Calculated properties

| crystal | space group | case | theory | remark | CBM effective mass [mₑ] | expt. |
|---|---|---|---|---|---|---|
| Sr3MgGe2 | Ibam | - | DFT (r2SCAN) | - | 0.38 | - |
| As4Ga4HgS | #160 | - | DFT (r2SCAN) | - | 0.06 | - |
| SrBiAlS4 | P21/m | - | r²SCAN+rVV10 | - | 0.83 | - |
| AlRb3S3 | #12 | - | r²SCAN+rVV10 | - | 0.38 | - |
| Cs3Pr2ScSe6 | C2/m | - | r²SCAN+rVV10 | - | 0.55 | - |
| Te4AsP3Cl4 | P3m1 | - | r²SCAN+D3(BJ) | doubtful: it relaxed to a cell whose proportions differ from the given one's by over 8% | 0.23 | - |
| BiRbSSe | #160 | - | r²SCAN+rVV10 | - | 0.25 | - |
| Mg8SeTe7 | Pmm2 | - | DFT (LDA) | - | 0.16 | - |
| HS2V | #160 | +3% strain along the [1-100] axis, no transverse cell relaxation | r²SCAN+D3(BJ) | doubtful | 1.65 | - |
| Ba2O6WY | #84 | - | r²SCAN+U | - | 0.77 | - |
| Lu2O4Sr | #62 | - | DFT (r2SCAN) | - | 0.70 | - |
| Rb3Sb2ScTe6 | #12 | - | r²SCAN+rVV10 | - | 0.55 | - |
| Cr2K2Te6U | #12 | - | r²SCAN+rVV10 | - | 1.20 | - |
| HoAcO3 | Pnma | - | DFT (r2SCAN) | - | 0.36 | - |
| AcCs2LaSe4 | #10 | - | r²SCAN+SOC | doubtful | 0.56 | - |
| BiLi2Te4Y | #10 | - | r²SCAN+rVV10 | - | 0.32 | - |
| F6Re | #62 | - | r²SCAN+rVV10 | - | 13.00 | - |
| B2H10In2N2O18P4 | #2 | - | DFT (r2SCAN) | - | 0.62 | - |
| AgB2F8In | #147 | - | DFT (r2SCAN) | - | 0.78 | - |
| GeSi13 | #8 | P = 1.5 GPa | GFN1-xTB (tight binding) | doubtful | 0.39 | - |
| C10H10CrO5S | P-1 | - | r²SCAN+rVV10 | - | 29.00 | - |
| cubic perovskite KO3Ta | - | under biaxial strain of -0.5% in the (110) plane | DFT (PBEsol) | - | 0.38 | unstrained KO3Ta (perovskite, Pm-3m): electron mass 0.8 m_e (density-of-states, Seebeck coefficient) |
| TiSe3 | P21/m | - | r²SCAN+rVV10 | - | 0.48 | - |
| Ba4MoO12Sn3 | #139 | - | r²SCAN+U | - | 10.00 | - |
| F11OV3 | #2 | - | r²SCAN+U+rVV10 | - | 17.00 | - |
| AuPF6 | Fm-3m | - | DFT (PBEsol) | - | 0.65 | - |
| Cd3HgSSe2Te | #8 | - | SOGGA11 | - | 0.14 | - |
| BiBr2LaO2 | #99 | - | DFT (r2SCAN) | - | 0.29 | - |
| Al3GaIn2Sb6 | #156 | - | DFT (r2SCAN) | doubtful: the gap is so narrow that the bands may be inverted | 0.06 | - |
| PtSe3Sn | #12 | sheared by +5.4% between the [100] and [010] axes | GLLB-SC | - | 0.31 | - |
| LiNbO3-type O3SnZn | - | +3.6% strain along the [1-100] axis, no transverse cell relaxation | DFT (r2SCAN) | - | 0.20 | - |
| C2CaF6O6S2 | #148 | - | mBEEF | - | 0.82 | - |